When MnTiYGe$_2$ (space group I$\bar{4}$m2) is calculated with r2SCAN, the ρλ along the worst axis is 65.0 ×10⁻¹⁶ Ω m².
We ran r2SCAN on AlMnFe$_2$ (space group I4/mmm) and found that its ρ is 6.35 g/cm3, its energy above the convex hull of competing phases is 85 meV per atom, its energy of cohesion is 4.14 eV atom⁻¹ and its DOS(E$_F$) is 0.73 per eV per atom.